When co-substituted AuGa2 (Ni on 2/7 Au sites, Zn on 3/14 Ga sites) is calculated with r2SCAN, the volume change relative to the constituent elements is 0.720 %, the formation enthalpy ΔH_f is -0.250 eV/atom and the signed distance to the convex hull of competing phases (negative if stable) is 0.015 eV/atom.
We ran r2SCAN on Ag9In4 alloyed with Zn at 8 of 16 In positions and found that its volume change relative to the constituent elements is -2.89 %, its formation enthalpy ΔH_f is -0.0245 eV/atom and its signed distance to the convex hull of competing phases (negative if stable) is 0.013 eV/atom.
When co-substituted PdSn2 (Cu on 2/8 Pd sites, Pb on 2/16 Sn sites) is calculated with r2SCAN, the volume change relative to the constituent elements is -5.40 %, the formation enthalpy ΔH_f is -0.2855 eV/atom and the signed distance to the convex hull of competing phases (negative if stable) is 0.0377 eV/atom.
When co-substituted Pt3Sn (Ag on 7/15 Pt sites, Sb on 2/5 Sn sites) is calculated with r2SCAN (remark: it fails the test of stability), the volume change relative to the constituent elements is -7.19 %, the formation enthalpy ΔH_f is -0.181 eV/atom and the signed distance to the convex hull of competing phases (negative if stable) is 0.13 eV/atom.
We ran r2SCAN on AuIn2 alloyed with Al at 6 of 14 In positions and found that its volume change relative to the constituent elements is 3.20 %, its formation enthalpy ΔH_f is -0.3442 eV/atom and its signed distance to the convex hull of competing phases (negative if stable) is 0.0412 eV/atom.
When crystalline FeAl6 is calculated with r2SCAN, the volume change relative to the constituent elements is -4.32 %, the formation enthalpy ΔH_f is -86.8 kJ/mol and the signed distance to the convex hull of competing phases (negative if stable) is -8.4 kJ/mol.
We ran r2SCAN on co-substituted AuSn (Ag on 2/10 Au sites, In on 5/10 Sn sites) and found that its volume change relative to the constituent elements is 1.62 %, its formation enthalpy ΔH_f is -0.207 eV/atom and its signed distance to the convex hull of competing phases (negative if stable) is 0.0078 eV/atom.
We ran r2SCAN on crystalline CuGa2 and found that its volume change relative to the constituent elements is -8.57 %, its formation enthalpy ΔH_f is -22.68 kJ/mol, its signed distance to the convex hull of competing phases (negative if stable) is -6.27 kJ/mol, its Young's modulus E is 113.200 GPa, its bulk modulus B is 95.4 GPa and its elastic shear modulus is 43.4 GPa.